Task: estimate the PBEsol+DMFT result for CaMg3La2Ni4 in C222 (on the lattice of CaMg3La2Pt4).
Answer: linear specific heat coefficient γ 18.20 mJ/(mol K²)

Q: What does PBEsol+DMFT give for Cu₅CoAl₄ in P4/mmm, tetragonal?
A: The linear specific heat coefficient γ is 14.40 mJ/(mol K²).

Q: What does PBEsol+DMFT give for NbPt₂ in I4/mmm, tetragonal?
A: The linear specific heat coefficient γ is 3.828 mJ/(mol K²).

Q: What does PBEsol+DMFT give for InNbH₅ in Imma, orthorhombic?
A: The linear specific heat coefficient γ is 10.374 mJ/(mol K²).